First-principles data

## cubic LuMg(100)/cubic CrN(100)
r2SCAN+rVV10 results
shortest nearest-neighbour distance across the interface: 2.18 angstrom
dipole potential step across the interface: -0.618 eV

## PuInSrBr6 (space group P-31c)
r2SCAN+rVV10 results
unsigned on-site spin magnetic moment (Pu, w/ SOC): 4.64 μ_B
net μ_spin (SOC): 4.86 μB per formula unit

## Mn3Pd20P6 (space group Fm-3m)
Meep, on r2SCAN results
WGP extinction ratio at 365 nm: 23.6 dB
TM transmittance of the wire-grid polarizer at 365 nm: 65 %

## NpPrRb2O6 (space group Fm-3m)
r2SCAN shifted to the HSE06 gap results
remark: 4f levels left out
n(0): 2.01
ε_inf: 4.06
refractive index at 589 nm: 2.08
V-number: 19
direct absorption onset at α = 1 μm⁻¹: 4.01 eV
calculated absorption onset relative to the band gap: 0.84 eV

## Si2Te (space group Cmcm), hole carriers
HSE06 + spin-orbit coupling results
thermoelectric power at 900 K and a carrier density of 1e+18 cm⁻³: -20 μV K⁻¹
thermoelectric power at 900 K and a carrier density of 1e+20 cm⁻³: 109 μV K⁻¹
thermoelectric power at 900 K and a carrier density of 1e+21 cm⁻³: 64 μV K⁻¹

## P63/mmc K3Sb(0001) on Fd-3m Si(111)
r2SCAN+rVV10 results
shortest nearest-neighbour distance across the interface: 2.60 angstrom

## Ni2CoCr (space group Pmmn)
r²SCAN results
formation enthalpy: 0.08 eV per atom

## C10H6Br2Cl2CuI2N2 (space group C2/c)
r2SCAN+rVV10 results
formation enthalpy: -0.01 eV per atom

## F-43m CdTe(110) on F-43m ScPtSb(110), fit 2
r2SCAN+rVV10 results
interfacial work of separation: 1.01 J/m2
shortest nearest-neighbour distance across the interface: 2.63 angstrom
dipole potential step across the interface: 0.0540 eV

## RbLi2BrCl2 (space group Immm), +1.6% uniaxial strain along [010], other dimensions held
HSE06+BSE results
exciton binding energy (lowest direct state): 0.891 eV
first bright exciton energy EX: 5.151 eV
refractive index at λ = 589 nm from the Bethe–Salpeter equation: 1.823

## CsLuS2 (space group P63/mmc)
r2SCAN+rVV10 results
Bader partial charge averaged over Cs sites: 0.78 e
Bader partial charge averaged over Lu sites: 2.00 e
Bader partial charge averaged over S sites: -1.39 e

## GaCdAsS (space group R3m)
r²SCAN results
electron band mass: 0.07 m0